First-principles data

Calculations on holes in Na3In(PO4)2 in C2/m with r2SCAN + SOC yield a S (300 K, doping 1e+18 cm⁻³) of 607 uV/K, a S (300 K, doping 1e+19 cm⁻³) of 410 uV/K, a S (300 K, doping 1e+20 cm⁻³) of 220 uV/K and a S (300 K, doping 1e+21 cm⁻³) of 85 uV/K.